First-principles data

Calculations on WRu3 (space group P4/mmm, no. 123) with HSE06 yield a Debye characteristic temperature from elastic data of 485.8 K.
With r²SCAN, we obtain for Rh5Pt (space group Cmmm) a Debye characteristic temperature from elastic data of 451.1 K.
With PET-OMAD-S (machine-learned potential), we obtain for theta-Al2O3 (space group C2/m, no. 12) a Debye characteristic temperature from elastic data of 841.9 K. As measured, Al2O3 (phase not stated) has a Debye temperature of 923 K.
With rigid-ion Morse (force field), we obtain for SrMg2Ti2O7 (space group Cm, no. 8) (Cm ordering, 50% unlike pairs) a Debye characteristic temperature from elastic data of 551.3 K.